Computed values

NbWMo2 in Fm-3m
functional: r²SCAN
E_f: -0.11 eV/atom

Ti3NiPt2GaAl2 in Amm2
functional: r²SCAN
E_f: -0.84 eV/atom

Sc₂TeSe₂ in Immm
functional: r2SCAN+rVV10
E_f: -1.76 eV/atom

Na₂BaSiS₄ in I-42m
functional: r²SCAN
E_f: -1.55 eV/atom